Calculated properties

With r²SCAN+rVV10, we obtain for the (100) surface of NO2 (Pnma) a surface formation energy of 0.13 J m⁻².
With DFT (r2SCAN), we obtain for BaPb2Te3 (P-3m1, trigonal) an average volume per atom of 37.9 A^3/atom.
With DFT (r2SCAN), we obtain for SrNi12B6 (R-3m) a DOS(EF) of 0.47 per eV per atom.
With r²SCAN with spin–orbit coupling, we obtain for free carriers (electrons) in Zr3O3N2 (Cm, monoclinic) a (PF/τ)_max (300 K, abs(S) ≥ 100 μV/K) of 9.6 ×10¹⁰ W/(m K² s).